With GGA-PBEsol, we obtain for trigonal In2PAs in P3m1 a cell volume V of 107.0 Å³ and a number of formula units Z of 1. Calculations on TiCoSi in P-62m with GGA-PBE yield a unit cell volume of 116.7 Å³, a number of formula units Z of 3 and a volume per atom of 12.97 Å³. With PET-OMat-S (machine-learned potential), we obtain for trigonal Co2Al2Ge in P-3m1 a cell volume (Z = 1) of 68.01 Å³. Calculations on WNbAl10 in P312 with LDA yield a conventional cell volume (Z = 1) of 182.5 Å³.